Simulation summary

BaCuNpSe₃ (No. 11) / r²SCAN+rVV10 / energy above hull: 0.0 meV/atom / cohesive energy: 4.93 eV/atom / density: 7.04 g/cm³ / formation energy with spin-orbit coupling: -1.660 eV/atom